Computed values

Nb-Ru-Pd compound NbRuPd (space group Cmcm)
functional: r²SCAN
niobium 4d occupation number per atom: 4.0
centroid of the occupied Nb 4d PDOS (E$_F$ = 0): -2.87 eV
ruthenium 4d occupation number per atom: 7.3
centroid of the occupied Ru 4d PDOS (E$_F$ = 0): -2.65 eV
palladium 4d occupation number per atom: 9.2
centroid of the occupied Pd 4d PDOS (E$_F$ = 0): -3.04 eV

Y$_6$GeP$_2$Se$_3$ (space group C2/m)
functional: r²SCAN
real permittivity ε′ at 633 nm: 5.0
optical dielectric constant (imaginary part, 633 nm): 6.4

Ca$_3$Mn$_3$N$_5$ (calcium manganese nitride) (space group P$\bar{1}$)
functional: r²SCAN
stiffness coefficient c$_{45}$: 2.9 GPa
stiffness coefficient c$_{46}$: -10.5 GPa
stiffness coefficient c$_{56}$: -5.7 GPa

Sr$_2$Bi$_2$O$_5$ (strontium bismuth oxide) (space group P2$_1$/m), antisite strontium on the bismuth sublattice, Wyckoff 2e, x = 0.62, y = 0.25, z = 0.04
functional: r2SCAN with HSE06 band edges
remark: further charges may be stable
number of unpaired electrons (q = +2): 1
number of unpaired electrons (q = +1): 0.00
number of unpaired electrons (q = -1): 0.00

divanadium phosphide (space group Pnma)
functional: r²SCAN
E$_f$: -0.9 eV atom⁻¹

Hf-Nb-Ru compound HfNb$_3$Ru$_4$ (space group Pmmm)
functional: r²SCAN
unscreened plasma frequency: 4.65 eV
v$_F$,rms: 3.70 ×10⁵ m/s
ρλ: 9.49 ×10⁻¹⁶ Ω m²
minimum unscreened plasma frequency: 3.37 eV
ω$_p$,max: 5.23 eV
ρ × λ (best axis): 7.51 ×10⁻¹⁶ Ω m²

V$_3$Si$_{0.75}$Sn$_{0.25}$ (space group Pm$\bar{3}$n), substitutionally disordered alloy
functional: r²SCAN
E$_f$: -0.4 eV atom⁻¹

Na$_3$Ca$_2$PaTe$_6$ (sodium calcium protactinium telluride) (space group C2/m)
functional: r2SCAN+rVV10
E$_f$: -1.4 eV atom⁻¹